DFT results

We ran MACE-MPA-0 (machine-learned potential) on AgBiSb2Te4 (Fmmm) and found that its cell volume V (Z = 4) is 998.1 Å³.